Calculated properties

At the PBEsol level, BaPd2Bi2 in P4/mmm shows a volume of the unit cell of 133.6 Å³, a number of atoms in the cell of 5 and a volume per atom of 26.72 Å³.
At the r²SCAN+rVV10 level, ZrCo4Ge6 in I-42m shows a volume of the unit cell (Z = 2) of 320.1 Å³.
According to AM05, Al7As5Sb2 in I-4m2 has a volume of the unit cell of 692.9 Å³ and a number of formula units Z of 2.
According to r2SCAN, NiCo3Te8 in P2/m has a volume of the unit cell of 271.3 Å³ and a number of formula units Z of 1.
According to r2SCAN, Ba2Al2ZrO7 in C2/c has a volume of the unit cell (48 atoms) of 691.2 Å³.
At the MACE-MPA-0 (machine-learned potential) level, TaNbO5 in Pm (remark: doubtful) shows a volume of the unit cell (7 atoms) of 100.4 Å³.
According to r2SCAN, LuNiSi3 in Cmmm has a volume of the unit cell (20 atoms) of 312.4 Å³.
At the PBEsol level, BaZnH2O2At2 in Cm shows a volume of the unit cell of 368.8 Å³ and a number of formula units Z of 2.
According to r²SCAN+rVV10, Hf2Pd12Cu2I3 in P-4m2 has a volume of the unit cell (Z = 1) of 354.2 Å³.
According to r2SCAN, LiBCl4 in I-4 has a volume of the unit cell (Z = 2) of 280.6 Å³.
At the TM level, SrCaAg2P2 in P-3m1 shows a volume of the unit cell of 128.6 Å³, a number of formula units Z of 1 and a volume per atom of 21.43 Å³.
At the rVV10 level, C6H4FN3 in Fdd2 shows a volume of the unit cell of 2329 Å³ and a number of formula units Z of 16.
At the SevenNet-l3i5 (machine-learned potential) level, YGaSiGe in P4/mmm shows a volume of the unit cell of 153.1 Å³, a number of formula units Z of 2 and a volume per atom of 19.14 Å³.
At the PBE level, Sc2InN3 in P-3m1 shows a volume of the unit cell (6 atoms) of 72.36 Å³ and a volume per atom of 12.06 Å³.
At the r²SCAN+D3(BJ) level, YFBr2 in Immm shows a volume of the unit cell of 228.3 Å³ and a number of atoms in the cell of 8.
According to PET-OMAD-S (machine-learned potential), Nb3VC3Si in P3m1 has a volume of the unit cell of 187.8 Å³ and a number of formula units Z of 2.